DFT results

At the HSE level, a (110) slab of intermetallic SrCaPtAu (about 8 Å thick) (remark: doubtful) shows a N(E) within ~0.2 eV of EF of 0.251 states/eV per atom.
According to WC, the (11-20) facet of intermetallic YRh2PdGa4 (R-3m, #166) (10.5 Å film) (remark: doubtful: it includes the strain energy of another functional's geometry) has a specific surface energy of 1.48 J m-2.
At the HSE level, substitutional fluorine on the sulfur site in marrite (AgPbAsS3) (site 4e at 0.28 0.05 0.16) (remark: further charges may be stable) shows a trap level Et − Ev (+1/−1) of 1.32 eV and a trap depth Ec − Et (+1/−1) of 0.77 eV.
According to r²SCAN, Pd3Au2Zn4 (C2/m) has a 44 component of the elastic stiffness tensor in Voigt notation of 58.8 GPa, a 55 component of the elastic stiffness tensor in Voigt notation of 33.8 GPa, a 66 component of the elastic stiffness tensor in Voigt notation of 65.5 GPa, a 15 component of the elastic stiffness tensor in Voigt notation of 30.7 GPa, a 25 component of the elastic stiffness tensor in Voigt notation of -10.2 GPa and a 35 component of the elastic stiffness tensor in Voigt notation of -9.6 GPa.
At the r2SCAN+rVV10 level, BiHfSe (P3m1) shows a bismuth 6s density of states at the Fermi energy per eV per bismuth atom of 0.018, a bismuth 6p density of states at the Fermi energy per eV per bismuth atom of 0.25, a hafnium 5d density of states at the Fermi energy per eV per hafnium atom of 0.84 and a selenium 4p density of states at the Fermi energy per eV per selenium atom of 0.12.
At the r2SCAN with HSE06 band edges level, interstitial Ga in Pr4Ga2O9 (P21/c) (in the growth that favours it most) (remark: further charges may be stable) shows a formation energy with the Fermi level at midgap of 0.02 eV.
At the r²SCAN level, CuCd(AsO4)(OH) (Pnma, #62) shows a me* of 7.50 m0.
According to r²SCAN, SiO2 (Fd-3m) has an average electronic contribution to the dielectric constant of 2.01. Experimentally, SiO2 (amorphous) has an electronic permittivity of 2.25.
According to r²SCAN, Hf (P63/mmc) has a resistivity ρ at 300 K of 52.0 μΩ cm. When Hf (hcp, P63/mmc) is measured, the resistivity is 35.1 μΩ cm (298 K).
According to HLE16, magnesium zinc telluride (MgZnTe2) (Pmn2_1, #31) (+1% uniaxial strain along [100]) has a computed minimum direct band gap of 2.532 eV.
At the r²SCAN level, AgCuAl2S4 (I-42m) shows a cv at 298 K of 0.493 J/(g K).
According to MACE-MPA-0 (machine-learned potential), Ca8N2P2TeSe (Amm2, #38) has a max. Γ phonon freq. (computed cell) of 454.6 cm^-1.